{"formula": "Sr16Mn8O29", "sg": "P1", "xc": "r2SCAN+U", "pressure derivative of the band gap [meV/GPa]": 26.1, "theoretical dE_g/d ln V [eV]": -2.95, "theoretical logarithmic volume derivative of the minimum direct bandgap [eV]": -2.84, "d(log moment)/d(log volume)": 0.26, "inverse volume compressibility [GPa]": 113}
{"formula": "SrZnSn(PO4)2", "sg": "P-1", "case": "substitutional In impurity at the Sn site", "xc": "r2SCAN with HSE06 band edges", "zero-phonon line for electron capture in charge state 0 [eV]": 2.73, "structural relaxation energy after a defect of charge 0 captures an electron [eV]": 1.48, "average phonon energy for electron capture in charge state 0 [meV]": 46, "lower-bound estimate of the Huang–Rhys parameter S for electron trapping in charge state 0": 32.2, "classical NMP barrier (e⁻ capture, initial charge state 0) [eV]": 0.26, "PL peak position for radiative electron capture by the 0 charge state [eV]": 1.25}
{"formula": "Zn4S2SeTe", "sg": "R3m", "xc": "HSE", "formation energy per atom [eV atom⁻¹]": -0.81}
{"formula": "KClO3", "sg": "Pnma", "xc": "r²SCAN", "size of the Cl NMR quadrupolar coupling C_Q [MHz]": 55.5, "highest nuclear quadrupole resonance frequency of chlorine [MHz]": 27.7}